Computed values

## Ni9Te8 (space group #187)
DFT (r2SCAN) results
unit cell volume (17 atoms): 300.7 Å³

## Li2TaNbO6 (space group #5)
WC results
unit cell volume: 238.4 Å³
number of formula units Z: 2

## t-tellurium
DFT-LDA results
unit cell volume: 96.41 Å³
number of atoms in the cell: 3

## MnIr5 (space group #10)
PET-OMat-S (machine-learned potential) results
unit cell volume (6 atoms): 85.38 Å³

## FeCo4Ni3 (space group #25)
SevenNet-0 (machine-learned potential) results
unit cell volume (Z = 1): 86.38 Å³

## Ca3Mn2O7 (space group #63)
r2SCAN+U results
unit cell volume: 530.9 Å³
number of atoms in the cell: 48

## AgFeOBr2 (space group Pmmn)
r2SCAN+U+rVV10 results
unit cell volume: 200.4 Å³
number of atoms in the cell: 10

## HgBeTe2 (space group I-42d)
DFT (r2SCAN) results
unit cell volume (Z = 4): 450.7 Å³
volume per atom: 28.17 Å³

## ZrSnS3Se (space group #156)
MACE-MPA-0+D3(BJ) (machine-learned potential) results
unit cell volume: 138.3 Å³
number of formula units Z: 1
volume per atom: 23.04 Å³

## Be2VO3F3 (space group #24)
DFT (r2SCAN) results
unit cell volume: 527.8 Å³
number of formula units Z: 4
volume per atom: 14.66 Å³

## BiGaSe3 (space group #11)
DFT (r2SCAN) results
unit cell volume (Z = 2): 310.8 Å³

## CO2 (space group R-3m)
PBEsol+D3(BJ) results
unit cell volume (hexagonal axes): 117.4 Å³
number of formula units Z: 3

## Tl2Sr3I8 (space group #12)
r2SCAN+rVV10 results
unit cell volume (Z = 2): 1245 Å³

## anti-CdI2-type ditantalum carbide
optB88-vdW results
unit cell volume (3 atoms): 41.92 Å³

## A15 V3As
DFT (r2SCAN) results
unit cell volume (8 atoms): 104.1 Å³

## ZrS2 (space group P42/nmc)
GFN1-xTB (tight binding) results
unit cell volume (6 atoms): 125.8 Å³